Simulation summary

Compound  Symmetry  Theory  Remark  Result
tetragonal carbon bisulfide (CS₂)  P4₂/mnm  r2SCAN+rVV10  -  conventional cell volume (Z = 2) 158.5 Å³; volume per atom 26.41 Å³
orthorhombic Ir1 Ta1  Pmma  r²SCAN  -  volume of the conventional unit cell 190.2 Å³; number of formula units Z 6
rhombohedral Mg2 S3 Te2 Zn3  R3m  PET-OMat-S (machine-learned potential)  -  unit-cell volume (hexagonal axes) 753.1 Å³; number of atoms in the cell 30; volume per atom 25.10 Å³
monoclinic Ag2 Cd1 S1 Sn1 Te3  Cc  GGA-PBEsol  -  volume of the unit cell 967.4 Å³; number of atoms in the cell 32
Ni4SiGe3  Pm  MACE-MPA-0 (machine-learned potential)  -  unit-cell volume (8 atoms) 106.3 Å³
CsCl-type caesium iodide  Pm3̄m  r2SCAN+rVV10  -  unit cell volume (Z = 1) 93.36 Å³
rhombohedral Cd2 I1 P1  R3m  PET-MAD-S 1.6 (machine-learned potential)  -  unit cell volume (hexagonal axes, 12 atoms) 381.0 Å³
Sn3Ge2Si3  P3m1  SCAN+rVV10  -  conventional cell volume 203.6 Å³; number of formula units Z 1; volume per atom 25.45 Å³
tetragonal ordered W₁.₅Mo₁.₅Ru  P4̄m2  r2SCAN+SOC  -  unit cell volume (8 atoms) 122.6 Å³; volume per atom 15.33 Å³
SiO2  Pna21  MACE-MPA-0 (machine-learned potential)  -  unit-cell volume (Z = 4) 188.1 Å³
tetragonal In2 Ti5 W1  I4/mmm  GGA-PBEsol  -  volume of the conventional unit cell (Z = 2) 275.7 Å³; volume per atom 17.23 Å³
Pt5C2O2Cl10  P-1  r2SCAN+D4  -  conventional cell volume 426.9 Å³; number of formula units Z 1
tetragonal Rh4 Si6 Y1  I4̄2m  GGA-PBEsol  -  unit cell volume (22 atoms) 352.2 Å³; volume per atom 16.01 Å³
tetragonal Al1 Ba1 Pd1  I4₁md  r²SCAN  -  unit cell volume 330.6 Å³; number of atoms in the cell 12; volume per atom 27.55 Å³
monoclinic indium orthoniobate  -  SevenNet-0+D3(BJ) (machine-learned potential)  -  unit cell volume (Z = 2) 148.9 Å³
rhombohedral ferric telluride (Fe₂Te₃)  R3̄  r²SCAN  doubtful  unit-cell volume (hexagonal axes, Z = 6) 677.5 Å³; volume per atom 22.58 Å³